Computed values

a-GeO2, N in an interstitial position (N_i) / HSE (remark: this method missed its lab check; a learned potential made the glass) / site-to-site standard deviation of the vertical transition level (+1 → 0) relative to the valence band maximum 0.37 eV / site-to-site standard deviation of the vertical transition level (0 → +1) relative to the valence band maximum 0.30 eV / site-to-site standard deviation of the vertical transition level (-1 → 0) relative to the valence band maximum 0.42 eV / site-to-site standard deviation of the vertical transition level (-2 → -1) relative to the valence band maximum 0.18 eV
a-InGaZnO4, Cu in an interstitial position (Cu_i) / HSE (remark: this method missed its lab check; a learned potential made the glass) / site-to-site standard deviation of the vertical transition level (+3 → +2) relative to the valence band maximum 0.47 eV / site-to-site standard deviation of the vertical transition level (+1 → +2) relative to the valence band maximum 0.51 eV
a-LaAlO3, Ag in an interstitial position (Ag_i) / HSE (remark: this method missed its lab check; a learned potential made the glass; often inside a band) / site-to-site standard deviation of the vertical transition level (+2 → +3) relative to the valence band maximum 0.22 eV